Calculated properties

Eu3Pd4As4 (space group Pmmm, No. 47)
functional: r2SCAN meta-GGA
mean Bader charge on europium atoms: 1.44 e
mean Bader charge on palladium atoms: -0.46 e
mean Bader charge on arsenic atoms: -0.62 e

LaCo3Ga2 (space group P6/mmm), neutral Co vacancy, site 6l at 0.18 0.36 0, Co-rich
functional: r2SCAN meta-GGA
unrelaxed formation energy E_f: 0.46 eV
ΔM_net: 0.2 μ_B

Pt9Cu2Au (space group P4/mmm, No. 123)
functional: r2SCAN meta-GGA
unscreened intraband plasma energy: 5.64 eV
minimum Drude plasma frequency over polarization directions: 5.32 eV
Q_LSP (−ε′/ε″) at 633 nm: 0.88
solar absorptance α_s (opaque): 22 %
visible light transmittance of a 10 nm film: 20 %
spectral width of the hyperbolic regime: 0.00 eV

TiPtSi (space group P63mc, No. 186)
functional: DFT (PBEsol)
mean atomic volume: 15.0 Å³ per atom

Mg4Te3S (space group Pmm2, No. 25), at 300 K
functional: r2SCAN+rVV10
median phonon mean free path for heat conduction: 92 nm
v_median of heat-carrying phonons: 2.0 km s⁻¹
median relaxation time of heat-carrying phonons: 45 ps

PdCu6 (space group R-3m, No. 166)
functional: r2SCAN meta-GGA
absorptive part of the interband relative permittivity at 0.5 eV: 28
absorptive part of the interband relative permittivity at 0.75 eV: 37
absorptive part of the interband relative permittivity at 1 eV: 13
absorptive part of the interband relative permittivity at 1.25 eV: 11
absorptive part of the interband relative permittivity at 1.5 eV: 11
absorptive part of the interband relative permittivity at 2 eV: 11

E-Mg3Cr2Al18
functional: r2SCAN meta-GGA
bulk modulus B: 88 GPa

MgO, fluorine on the oxygen site
functional: HSE06 hybrid DFT
remark: shallow levels aren't counted
only stable defect charge: 1 e